| compound | space group | method | remark | result |
|---|---|---|---|---|
| CsGdZnSe3 | No. 63 | r2SCAN+rVV10 | - | unit cell volume 721.4 Å³; number of formula units Z 4 |
| PSb2Te4 | R-3m | rev-vdW-DF2 | - | unit cell volume (hexagonal axes) 621.1 Å³; number of atoms in the cell 21; volume per atom 29.58 Å³ |
| CaAlAcO4 | No. 107 | DFT-r2SCAN | - | unit cell volume (14 atoms) 178.5 Å³; volume per atom 12.75 Å³ |
| RbAu(IO3)4 | No. 5 | DFT-r2SCAN | - | unit cell volume 610.9 Å³; number of atoms in the cell 36 |
| HgWO4 | P2/c | DFT-r2SCAN | - | unit cell volume (Z = 2) 157.3 Å³; volume per atom 13.11 Å³ |
| Na2HOCl | P21/m | DFT (LDA) | - | unit cell volume 139.1 Å³; number of formula units Z 2 |
| tungsten disilicide | No. 62 | DFT-PBEsol | - | unit cell volume (Z = 4) 168.3 Å³; volume per atom 14.02 Å³ |
| Ni2GeO4 | Fd-3m | optB88-vdW+U | - | unit cell volume (56 atoms) 567.0 Å³ |
| Mg4ZrTiO8 | No. 12 | SevenNet-l3i5 (machine-learned potential) | - | unit cell volume 326.1 Å³; number of atoms in the cell 28 |
| Li2MgCoN2 | No. 160 | SOGGA | not the ground state | unit cell volume (hexagonal axes) 166.5 Å³; number of formula units Z 3 |
| iron sesquisulfide | No. 9 | DFT-r2SCAN | - | unit cell volume (Z = 4) 430.6 Å³ |
| BaSrTiS4 | No. 107 | SevenNet-l3i5 (machine-learned potential) | - | unit cell volume 350.4 Å³; number of atoms in the cell 14 |
| RbPtSi | No. 129 | vdW-DF3-opt2 | - | unit cell volume 190.4 Å³; number of atoms in the cell 6 |
| SnGeC | No. 156 | vdW-DF3-opt2 | - | unit cell volume (12 atoms) 233.4 Å³ |
| ZrTiZnGa | No. 119 | PET-MAD-S 1.6 (machine-learned potential) | - | unit cell volume (8 atoms) 135.3 Å³ |
| nitryl hexafluorobromate | No. 148 | r2SCAN+D4 | - | unit cell volume (hexagonal axes, 30 atoms) 399.9 Å³ |
| VCu2Zn | P4/mmm | DFT-r2SCAN | - | unit cell volume (16 atoms) 201.3 Å³ |
| TlZrF6 | R-3 | DFT-r2SCAN | - | unit cell volume (hexagonal axes) 423.8 Å³; number of formula units Z 3; volume per atom 17.66 Å³ |
| Li9Mg2CdO3 | No. 164 | MACE-MPA-0 (machine-learned potential) | - | unit cell volume (15 atoms) 204.7 Å³ |
| K2CaSn2S4 | C2/m | r2SCAN+rVV10 | - | unit cell volume (Z = 2) 534.6 Å³ |
| Cd4Pt2InAl | No. 187 | SG4 | - | unit cell volume 152.3 Å³; number of formula units Z 1 |
| TeBr2Cl2 | No. 121 | r2SCAN+rVV10 | - | unit cell volume (40 atoms) 1262 Å³ |
| Mo2SeTe3 | No. 10 | rVV10 | - | unit cell volume (12 atoms) 303.4 Å³; volume per atom 25.28 Å³ |
| InGaAl2P4 | No. 25 | DFT-PBEsol | - | unit cell volume (8 atoms) 171.8 Å³ |
| TiW2N3 | No. 186 | PET-OMAD-S (machine-learned potential) | - | unit cell volume 140.0 Å³; number of formula units Z 2 |
| Ca2Pd2CoNiP4 | C222 | BEEF-vdW | - | unit cell volume 316.4 Å³; number of atoms in the cell 20; volume per atom 15.82 Å³ |
| Sc3Co2Ge3 | No. 63 | DFT-r2SCAN | - | unit cell volume 527.0 Å³; number of atoms in the cell 32 |
| CsRbNa2SeS | No. 44 | DFT-HSE06 | - | unit cell volume 744.6 Å³; number of formula units Z 4 |
| Mn4FeNi5 | No. 12 | MEAM (force field) | - | unit cell volume (20 atoms) 236.1 Å³; volume per atom 11.80 Å³ |
| Ca2BiBr | No. 166 | PET-OMat-S (machine-learned potential) | - | unit cell volume (hexagonal axes, Z = 3) 405.3 Å³ |
| Sc6InN7 | No. 71 | DFT-PBEsol | - | unit cell volume 317.8 Å³; number of formula units Z 2; volume per atom 11.35 Å³ |
| Hf2CN | No. 123 | PET-OMat-S (machine-learned potential) | - | unit cell volume (Z = 1) 48.39 Å³ |